With r2SCAN, we obtain for HfVCAs (space group P-3m1) a wavelength of the reflectance dip of 410 nm and a dip reflectance of 39 %.

Calculations on Tl2SrO2 (space group R-3m) with HSE06 yield a computed minimum direct band gap of 2.62 eV, a computed band-gap energy (incl. SOC) of 2.33 eV and a computed min. direct gap (incl. SOC) of 2.55 eV.

Calculations on p-type carriers in monoclinic Mg$_{2}$Sn$_{2}$AsP$_{3}$ (space group C2) with HSE06+SOC yield a S (600 K, doping 1e+18 cm⁻³) of 623 μV K⁻¹, a S (600 K, doping 1e+19 cm⁻³) of 427 μV K⁻¹, a S (600 K, doping 1e+20 cm⁻³) of 246 μV K⁻¹ and a S (600 K, doping 1e+21 cm⁻³) of 108 μV K⁻¹.

With r2SCAN, we obtain for monoclinic BaZr$_{2}$O$_{5}$ (space group C2/m) a bulk modulus B of 126 GPa.

Calculations on monoclinic Rb$_{6}$Au$_{2}$BrCl$_{3}$ (space group C2/m) with r2SCAN+SOC yield a valence-band spin splitting of 0.00 meV, a valence-band spin-splitting strength α$_{v}$ of 0.00 eV Å, a CB spin splitting of 0.00 meV and a conduction-band spin-splitting coefficient α of 0.00 eV Å.

Calculations on Al2Se2IBr (space group Cm) with HSE06 yield a computed electronic band gap of 2.79 eV.

With r2SCAN, we obtain for rhombohedral CaZn(CO$_{3}$)$_{2}$ (space group R$\bar{3}$) (at 600 K) a heat-carrier mean free path (median) of 6.4 nm, a median group velocity of heat-carrying phonons of 3.4 km s⁻¹ and a median τ$_{ph}$ (heat carriers) of 1.6 ps.

With r2SCAN+rVV10, we obtain for rhombohedral Ba$_{2}$NBr (space group R$\bar{3}$m) a computed minimum direct band gap of 1.22 eV.